First-principles data

r2SCAN+rVV10 predicts that Sc₅GeBi₄ in I4/m has an electrons per atom (filled shells, Sc 3d) of 1.8, a band centre from the Fermi level (filled shells, Sc 3d) of -1.56 eV, an electrons per atom (filled shells, Ge 4s) of 1.5, a band centre from the Fermi level (filled shells, Ge 4s) of -7.82 eV, an electrons per atom (filled shells, Ge 4p) of 3.4 and a band centre from the Fermi level (filled shells, Ge 4p) of -1.41 eV.

r²SCAN predicts that FeRu3Al4 in I4/mmm has a volume of 13.2 Å³/atom.

PET-OMat-S (machine-learned potential) predicts that Mg₂CdZn₂Se₅ (magnesium cadmium zinc selenide) in I-4m2 has an elastic constant C44 of 25.53 GPa, a Poisson's ratio (Hill average) of 0.324, a longitudinal speed of sound in a polycrystal of 4.109 km/s, a transverse speed of sound in a polycrystal of 2.095 km/s and an elastic Debye temperature of 235.5 K.

r²SCAN gives NaPbPdO₄ (sodium lead palladium oxide) in C2/c an energy above hull of 54 meV/atom, a cohesive energy of 3.76 eV/atom, a density of 6.73 g/cm³ and a formation energy with spin-orbit coupling of -0.965 eV/atom.

HSE06 gives AcBi₂O₄Br in P4/mmm a computed least direct gap of 2.81 eV, a computed band gap with spin-orbit coupling of 1.77 eV and a computed least direct gap with spin-orbit coupling of 2.44 eV.

r2SCAN+U gives KMnP₄O₁₂ in C2/m an electron mass (at 13° from [10−1]) of 33 m_e.

HSE06 predicts that intermetallic Ba₂AgCu in R3m (ε_biax = -2% in the (11-20) plane) has a lowest optical phonon at the zone centre (negative if imaginary) of 46.15 cm⁻¹.

r2SCAN+U gives BaEu2Mn2O7 in Cmcm a field gradient Vzz (Ba) of 7.04 ×10²¹ V/m², a field gradient's asymmetry (Ba) of 0.05, a quadrupole coupling size (Ba) of 40.2 MHz, a highest NQR line (Ba) of 20.1 MHz, a field gradient Vzz (Mn) of 1.69 ×10²¹ V/m² and a field gradient's asymmetry (Mn) of 0.08.

HSE06 gives Ge_Ga (next to 1 In, 2 S and 1 Se) in a sheet of In₃Ga₃SSe₅ (site fraction 1/9) a computed widest gap near the Fermi level of 1.283 eV and a computed gap between filled and empty levels of 0.000 eV.

r2SCAN+rVV10 shifted to the HSE06 gap gives Rb₆OSe₂ in P-3m1 a refractive index at long wavelengths of 1.89, an electronic permittivity of 3.58, a refractive index at 589 nm of 1.98, a birefringence at long wavelengths of 0.021, a birefringence at 589 nm of 0.033 and an onset of direct absorption at 1 per μm of 2.75 eV.

r²SCAN predicts that SrZrRuO₆ (strontium zirconium ruthenium oxide) in P-31c has a field gradient Vzz (Sr) of -2.74 ×10²¹ V/m², a field gradient's asymmetry (Sr) of 0.00, a quadrupole coupling size (Sr) of 20.2 MHz, a highest NQR line (Sr) of 3.37 MHz, a field gradient Vzz (Zr) of 4.62 ×10²¹ V/m² and a field gradient's asymmetry (Zr) of 0.00.

rev-vdW-DF2 predicts that intermetallic Ti₄WZn₃ in P4/mmm has a density of states within about 0.2 eV of the Fermi level of 0.735 states/eV per atom.

r2SCAN+rVV10 gives monoclinic TaTe₂(20-1) on top of rhombohedral La₄Ti₃O₁₂(01-12) (remark: this method failed a lab check: work of separation) a work of separation of 0.403 J/m².

r2SCAN+U+rVV10 shifted to the HSE06 gap predicts that RbKCo₂Br₈ (rubidium potassium cobalt bromide) in P1 has a refractive index at 589 nm (at 29° from b) of 2.30, a refractive index at 589 nm (at 39° from a) of 2.40 and a refractive index at 589 nm (at 47° from c) of 2.43.

HSE06 + SOC gives hole carriers in Tl₂PbCr₂O₈ (thallium lead chromium oxide) in R-3m a Seebeck coefficient at 300 K (doping 1e+18 per cm³) of 709 μV/K, a Seebeck coefficient at 300 K (doping 1e+19 per cm³) of 511 μV/K, a Seebeck coefficient at 300 K (doping 1e+20 per cm³) of 314 μV/K and a Seebeck coefficient at 300 K (doping 1e+21 per cm³) of 132 μV/K.

r²SCAN predicts that NaAuF₆ (sodium gold fluoride) in R-3 has a distance to the next valence band of 0.02 eV.